Calculated properties

compound & space group & system & theory & remark & result \\
\hline
Ga$_{2}$Pd$_{4}$Mg$_{3}$ & P-3m1 & under biaxial strain of +2.4% in the (0001) plane & HSE12 & - & average DOS within approximately ±0.2 eV of the Fermi level 0.276 states/eV per atom; average of the two in-plane principal stresses (tension taken as positive) 4.636 GPa \\
InGe$_{2}$SbTe$_{5}$ & P3m1 & - & r2SCAN+rVV10 & - & E$_{f}$ -0.1 eV per atom \\
FeNaRb$_{2}$Br$_{6}$ & Fm-3m & - & mBEEF & not the ground state & maximum atom-resolved spin moment 3.952 Bohr magnetons \\
alpha-oxovanadium(IV) sulfate & P4/n & - & DFT-HSE06 & - & size of the largest magnetic moment inside any vanadium atomic sphere 0.73 Bohr magnetons; size of the largest magnetic moment inside any oxygen atomic sphere 0.12 Bohr magnetons \\
barium metaplumbate (110) (Imma)/InGaN$_{2}$(100) (Pmc2$_{1}$) [wurtzite (11-20)] heterointerface & - & - & r2SCAN+rVV10 with HSE06 band edges & - & valence band step from InGaN$_{2}$ to BaPbO$_{3}$ -0.42 eV; conduction band step from InGaN$_{2}$ to BaPbO$_{3}$ -1.50 eV \\
GaAu$_{3}$Ba$_{4}$ & Pmm2 & - & DFT-r2SCAN & - & partial DOS of Ba 5d states at E$_{F}$ per eV and Ba atom 0.71; partial DOS of Au 5d states at E$_{F}$ per eV and Au atom 0.039; partial DOS of Ga 4s states at E$_{F}$ per eV and Ga atom 0.024; partial DOS of Ga 4p states at E$_{F}$ per eV and Ga atom 0.75 \\
tin ditelluride & P-3m1 & - & r2SCAN, from the Fermi surface & - & mean plasma energy ħω_p from r²SCAN 6.53 eV \\
RuMgAs & P-62m & - & DFT-r2SCAN & - & NN Ru–As separation 2.47 angstrom; NN Mg–As separation 2.69 angstrom \\